compound  symmetry  theory  result
CrFe2Ni  I-4m2  r²SCAN  unscreened plasma energy of free electrons 4.16 eV; least unscreened plasma energy over polarisations 4.09 eV; lowest plasmon 12.73 eV; sunlight absorbed by an opaque piece 39 %; daylight through a 10 nm film 14 %; width of hyperbolic range 0.00 eV
La2SbTe  Pmmn, No. 59  r2SCAN+rVV10  unscreened plasma energy of free electrons 3.81 eV; least unscreened plasma energy over polarisations 3.63 eV; lowest plasmon 1.22 eV; width of clear window above plasmon 0.23 eV; sunlight absorbed by an opaque piece 62 %; daylight through a 10 nm film 50 %